* AlLa2Ge in Pmmn, #59: PBE cell volume (8 atoms) 224.6 Å³, volume per atom 28.07 Å³
* Rh6HoSb4 in P-6m2, #187: r2SCAN cell volume 198.1 Å³, number of formula units Z 1
* CaNaSb3O9 in P-1, #2: r2SCAN cell volume 387.0 Å³, number of atoms in the cell 28
* NbTaHfC3 in P-3m1, #164: r2SCAN+rVV10 cell volume 138.1 Å³, number of formula units Z 2
* TaMoCo2 in Pmmm: r2SCAN cell volume 52.95 Å³, number of atoms in the cell 4
* W3Se5Te in Cm, #8: r2SCAN+D3(BJ) cell volume (Z = 2) 387.1 Å³, volume per atom 21.51 Å³
* ferroelectric NbLiO3: SevenNet-0+D3(BJ) (machine-learned potential) cell volume (hexagonal axes, Z = 6) 322.8 Å³
* MoPtSe4 in P2/m, #10: vdW-DF2 cell volume 150.5 Å³, number of formula units Z 1, volume per atom 25.09 Å³